r2SCAN meta-GGA run on CdSnAs2 [No. 115] finished: unit cell volume = 113.4 Å³, number of formula units Z = 1
r2SCAN meta-GGA run on PdTl2Cl6 [No. 225] finished: conventional cell volume = 945.6 Å³, number of atoms in the cell = 36
PET-MAD-S 1.6 (machine-learned potential) run on HfNbN2 [P-1] finished: unit cell volume = 90.66 Å³, number of formula units Z = 2, volume per atom = 11.33 Å³
rigid-ion Morse (force field) run on BaAl2ZrO6 [No. 123] finished: unit-cell volume = 105.6 Å³, number of atoms in the cell = 10